First-principles data

Calculations on orthorhombic Tl₃PS₄ (Pnma) with r²SCAN yield a cohesive energy (E_c) of 3.21 eV atom⁻¹.